crystal	symmetry	case	theory	remark	result
CuGaCrO4	P4122	-	r²SCAN+U	-	CBM effective mass 6.40 mₑ
CuNb3O8	P21/c, no. 14	H interstitial defect (H(i))	r²SCAN with HSE06 band edges	further charges may be stable	number of unpaired electrons (q = +1) 0.00; number of unpaired electrons (q = 0) 1
CaPY2	R-3m, no. 166	-	N12	-	mean density of states in a window of roughly ±0.2 eV centred on E_F 1.082 states/eV per atom; avg. Fermi velocity v_F 2.255 10⁵ m/s
cubic strontium fluoride (111) deposited on orthorhombic Cs2P3 (111)	-	-	r²SCAN+rVV10 with HSE06 band edges	-	valence-band edge of SrF2 above that of Cs2P3 -6.48 eV; conduction-band edge of SrF2 above that of Cs2P3 1.21 eV
AgErO8W2	C2/m, no. 12	at 300 K	DFT-r2SCAN	-	lattice heat conductivity 1.4 W m⁻¹ K⁻¹; κ_L (isotopically pure) 1.4 W m⁻¹ K⁻¹; κ_ph with boundary scattering for 100 nm grains 1.3 W m⁻¹ K⁻¹; lattice component of thermal diffusivity 0.57 mm²/s; C_V/V 2.52 MJ/(m³ K); anharmonic linewidth/frequency (heat-capacity-weighted, %) 3.3
Ag3P11	Cm	-	HSE06 + spin-orbit coupling	-	undoped conductivity σ divided by scattering time τ at 900 K 0.0010 ×10¹⁸ per Ω m s
TiAl3-type Pd3In	I4/mmm	-	DFT-r2SCAN	-	E_f -0.50 eV per atom
AsB5PSb3	R3m, no. 160	+1.5% biaxial strain in the (10-10) plane	DFT-PBEsol	-	softest optical mode frequency at q = 0 (negative if unstable) 68.78 cm^-1
As2La6Se3Sn	C2/m, no. 12	-	r²SCAN+rVV10	metallic, and in good metals electrons carry most of the heat	Pugh's ratio B/G 1.75; longitudinal sound velocity v_L 4.38 km/s; speed of sound (transverse waves) 2.49 km/s; v_m 2.77 km/s; θ_D 266 K; κ_min 0.54 W m⁻¹ K⁻¹
TaRuPtNi	Pmmm	-	MACE-MPA-0 (machine-learned potential)	without LO-TO splitting	top zone-centre optical mode 218 cm^-1
CoGaMn2	F-43m, no. 216	+2.4% biaxial strain in the (111) plane, other dimensions held	MS-PBEl	-	mean density of states in a window of roughly ±0.2 eV centred on E_F 0.315 states/eV per atom; avg. Fermi velocity v_F 5.497 10⁵ m/s; DOS spin polarization near E_F 59.41 %; highest spin moment of any atom 3.614 μ_B; strain energy per atom 15.03 meV/atom; mean biaxial stress (tension positive) 8.517 GPa
ferrous perrhenate	C2/m, no. 12	-	r²SCAN+U+rVV10	-	depth of the opposite-spin VBM below the overall VBM 1.65 eV; opposite-spin conduction band edge above the CBM 0.48 eV
Al2Au4Cu3	C2/m, no. 12	-	DFT-r2SCAN	-	ρλ figure of merit along the worst transport axis 9.40 ×10⁻¹⁶ Ω m²
potassium bisulfide	I4/m, no. 87	-	DFT-PBEsol	-	static k value 9.0
In6NbTi5	Immm, no. 71	-	DFT-r2SCAN	-	electric field gradient V_zz at Nb 3.28 ×10²¹ V/m²; EFG asymmetry (Nb) 0.04; magnitude of the Nb quadrupole coupling constant 25.4 MHz; highest zero-field quadrupole resonance frequency of the Nb nuclei 4.23 MHz
Tl3Sn2TaSe6	C2/m	-	r²SCAN+rVV10	-	Tl 6s electron count per atom (filled states) 1.9; mean energy of the filled thallium 6s states measured from the valence band edge -5.51 eV; Tl 6p electron count per atom (filled states) 1.0; Sn 5s electron count per atom (filled states) 1.8; mean energy of the filled tin 5s states measured from the valence band edge -6.19 eV; Sn 5p electron count per atom (filled states) 1.7
AlCuZr6	I4/mmm, no. 139	-	DFT-r2SCAN	-	ρλ figure of merit along the worst transport axis 26.9 ×10⁻¹⁶ Ω m²
Co3Zn (11-20) surface	P-6m2, no. 187	7.5 Å film	r²SCAN+rVV10	doubtful	DOS spin polarization near E_F -48.72 %
Zr2Co3Ga	P63/mmc	-	r²SCAN + spin-orbit coupling	-	μ_orb of Co (spins ∥ c) 0.057 μ_B; orbital contribution to the Zr magnetic moment with spins oriented along the a axis -0.002 μ_B; orbital contribution to the Co magnetic moment with spins oriented along the a axis 0.080 μ_B
Mn2OsAl3	P4/mmm	-	MACE-MPA-0 (machine-learned potential)	-	softest optical mode frequency at q = 0 (negative if unstable) 106.7 cm^-1
Al3Mg2O8Sc	Cm, no. 8	-	DFT-r2SCAN	-	softest optical mode frequency at q = 0 (negative if unstable) 65.14 cm^-1; one-third of the trace of the high-frequency dielectric tensor 3.406; long-wavelength index of refraction (isotropic average) 1.845
CCo6Mg2	Fm-3m, no. 225	-	DFT-r2SCAN	-	CIELAB lightness 80; CIE 1976 a* coordinate -1; CIELAB b* 1; C* value in CIELAB color space 1
CrF6Sr	C2/m, no. 12	-	r²SCAN+U	has imaginary modes	min. phonon freq. (imag. as negative) -39 cm^-1; maximum phonon frequency 720 cm^-1; highest zone-center longitudinal optical phonon frequency 706 cm^-1
Ba2Mg6ZnGa	R-3m	-	DFT-r2SCAN	metallic, and in good metals electrons carry most of the heat	Pugh's ratio B/G 1.41; longitudinal sound velocity v_L 4.32 km/s; speed of sound (transverse waves) 2.60 km/s; v_m 2.88 km/s; θ_D 280 K; κ_min 0.57 W m⁻¹ K⁻¹
Ag3Au2Ca	C2/m, no. 12	-	DFT-r2SCAN	-	reflectivity at 450 nm 65 %; reflectivity at 550 nm 75 %; reflectivity at 633 nm 77 %; reflectivity at 650 nm 77 %
ZrMo2O8	C2/m	Cl on O's site, site 4i at 0.39 0 0.63	r²SCAN+rVV10 with HSE06 band edges	-	(1+/0) charge transition level above the VBM 3.38 eV; (1+/0) charge transition level below the CBM 0.91 eV
CuIn2SnBi	P3m1	-	HISS	-	calculated E_g 0.00 eV
Cr2Ni3Rh4	C2/m, no. 12	-	DFT-r2SCAN	-	orbital-resolved DOS at E_F for Cr 3d (eV⁻¹ per Cr atom) 0.82; orbital-resolved DOS at E_F for Ni 3d (eV⁻¹ per Ni atom) 0.97; orbital-resolved DOS at E_F for Rh 4d (eV⁻¹ per Rh atom) 0.71
S3Se3Sn2Ti	P3m1, no. 156	-	r²SCAN+D3(BJ)	-	a-axis lattice constant 3.663 Å; c-axis length 18.07 Å; density ρ 4.889 g/cm^3; ⟨d_NN⟩ 2.571 Å
ordered Hf0.5Ti0.5Cu2	Cmmm, no. 65	-	DFT-r2SCAN	-	B_0 148 GPa
Ba3Li4Sb4	Immm, no. 71	-	HSE06 + spin-orbit coupling	-	intrinsic σ/τ along c at 300 K 0.092 ×10¹⁸ per Ω m s; intrinsic σ/τ along c at 600 K 0.53 ×10¹⁸ per Ω m s; intrinsic σ/τ along c at 900 K 1.3 ×10¹⁸ per Ω m s
BeSe2Zn	I-42d, no. 122	Al atom occupying a Zn lattice site (AlZn)	r²SCAN with HSE06 band edges	-	number of unpaired electrons (q = +1) 0.00; number of unpaired electrons (q = 0) 1; number of unpaired electrons (q = -1) 0.00